Calculated properties

Q: What does r2SCAN give for orthorhombic intermetallic PrZn3 in Pnma?
A: The superconducting gap with the 4f electrons treated as nonmagnetic is 0.68 meV, the relative spread of the superconducting gap, neglecting 4f magnetic moments is 14 %, the superconducting penetration depth λL (4f moments omitted) is 82 nm, the coherence length ξ neglecting 4f moments is 59 nm, the phonon-enhanced Sommerfeld coefficient is 11 mJ/(K² mol of formula units) and the total DOS at the Fermi level (both spins) is 0.65 per eV per atom.